Calculated properties

Q: What does r²SCAN+rVV10 shifted to the HSE06 gap give for C12H22O4 (space group P-1)?
A: The refractive index at long wavelengths is 1.58, the electronic permittivity is 2.49, the refractive index at 589 nm is 1.59, the birefringence at long wavelengths is 0.008, the birefringence at 589 nm is 0.008 and the Abbe number is 75.

Q: What does r²SCAN+U+rVV10 shifted to the HSE06 gap give for MoF4 (space group P1)?
A: The refractive index at long wavelengths is 1.74, the electronic permittivity is 3.02, the refractive index at 589 nm is 1.77, the birefringence at long wavelengths is 0.059, the birefringence at 589 nm is 0.068 and the Abbe number is 31.

Task: estimate the r²SCAN+U shifted to the HSE06 gap result for triclinic Mo2O2(PO4)(P2O7) (space group P-1, #2).
Answer: refractive index at long wavelengths 1.89, electronic permittivity 3.58, refractive index at 589 nm 2.02, birefringence at long wavelengths 0.108, birefringence at 589 nm 0.110 and onset of direct absorption at 1 per μm 2.24 eV

Task: estimate the r²SCAN+rVV10 shifted to the HSE06 gap result for monoclinic RbCdRuBr6 (space group C2, #5).
Answer: refractive index at long wavelengths 1.96, electronic permittivity 3.83, refractive index at 589 nm 2.23, birefringence at long wavelengths 0.087, birefringence at 589 nm 0.515 and onset of direct absorption at 1 per μm 2.00 eV

Q: What does r²SCAN shifted to the HSE06 gap give for monoclinic Y4MgS7 (space group Cm, #8)?
A: The refractive index at long wavelengths is 2.47, the electronic permittivity is 6.08, the refractive index at 589 nm is 2.62, the birefringence at long wavelengths is 0.084, the birefringence at 589 nm is 0.102 and the onset of direct absorption at 1 per μm is 2.83 eV.

Q: What does r²SCAN+rVV10 shifted to the HSE06 gap give for monoclinic Ga2(SO4)(TeO3)(OH)2 (space group P2_1/m, #11)?
A: The refractive index at long wavelengths is 1.79, the electronic permittivity is 3.19, the refractive index at 589 nm is 1.81, the birefringence at long wavelengths is 0.078, the birefringence at 589 nm is 0.086 and the Abbe number is 44.

Task: estimate the r²SCAN shifted to the HSE06 gap result for Sc2InPuO8 (space group Cmmm).
Answer: refractive index at long wavelengths 2.29, electronic permittivity 5.23, refractive index at 589 nm 2.45, birefringence at long wavelengths 0.146, birefringence at 589 nm 0.185 and onset of direct absorption at 1 per μm 2.71 eV

Q: What does r²SCAN+rVV10 shifted to the HSE06 gap give for hexagonal CsTbS2 (space group P6_3/mmc, #194)?
A: The refractive index at long wavelengths is 2.18, the electronic permittivity is 4.75, the refractive index at 589 nm is 2.28, the birefringence at long wavelengths is 0.055, the birefringence at 589 nm is 0.068 and the Abbe number is 16.

Q: What does r²SCAN+rVV10 shifted to the HSE06 gap give for monoclinic TlNpBr6 (space group C2/m, #12)?
A: The refractive index at long wavelengths is 2.16, the electronic permittivity is 4.68, the refractive index at 589 nm is 2.49, the birefringence at long wavelengths is 0.120, the birefringence at 589 nm is 0.302 and the onset of direct absorption at 1 per μm is 2.22 eV.

Task: estimate the r²SCAN shifted to the HSE06 gap result for triclinic KHgRu2O8 (space group P-1, #2).
Answer: refractive index at long wavelengths 3.51, electronic permittivity 12.3, refractive index at 589 nm 1.61, birefringence at long wavelengths 1.366, birefringence at 589 nm 1.050 and onset of direct absorption at 1 per μm 0.62 eV

Q: What does r²SCAN+rVV10 shifted to the HSE06 gap give for Mg2In2Se5 (space group P-3m1)?
A: The refractive index at long wavelengths is 2.54, the electronic permittivity is 6.45, the refractive index at 589 nm is 2.77, the birefringence at long wavelengths is 0.230, the birefringence at 589 nm is 0.392 and the onset of direct absorption at 1 per μm is 1.84 eV.

Task: estimate the r²SCAN+rVV10 shifted to the HSE06 gap result for monoclinic CaGd2Po4 (space group P2/m, #10).
Answer: refractive index at long wavelengths 3.00, electronic permittivity 8.98, refractive index at 589 nm 4.11, birefringence at long wavelengths 0.201, birefringence at 589 nm 0.991 and onset of direct absorption at 1 per μm 1.76 eV

Task: estimate the r²SCAN+rVV10 shifted to the HSE06 gap result for triclinic AuSe2Br6 (space group P-1, #2).
Answer: refractive index at long wavelengths 3.06, electronic permittivity 9.33, refractive index at 589 nm 2.79, birefringence at long wavelengths 1.502, birefringence at 589 nm 1.320 and onset of direct absorption at 1 per μm 1.02 eV

Q: What does r²SCAN+rVV10 shifted to the HSE06 gap give for monoclinic CsRbGeS3 (space group C2/m, #12)?
A: The refractive index at long wavelengths is 1.95, the electronic permittivity is 3.80, the refractive index at 589 nm is 2.01, the birefringence at long wavelengths is 0.111, the birefringence at 589 nm is 0.130 and the Abbe number is 21.

Q: What does r²SCAN+rVV10 shifted to the HSE06 gap give for monoclinic C16H14BrNO2 (space group P2_1, #4)?
A: The refractive index at long wavelengths is 1.74, the electronic permittivity is 3.03, the refractive index at 589 nm is 1.78, the birefringence at long wavelengths is 0.098, the birefringence at 589 nm is 0.105 and the Abbe number is 27.

Q: What does r²SCAN shifted to the HSE06 gap give for monoclinic Cu2ZrSe2S (space group C2/m, #12)?
A: The refractive index at long wavelengths is 3.06, the electronic permittivity is 9.39, the refractive index at 589 nm is 3.54, the birefringence at long wavelengths is 0.175, the birefringence at 589 nm is 0.322 and the onset of direct absorption at 1 per μm is 1.44 eV.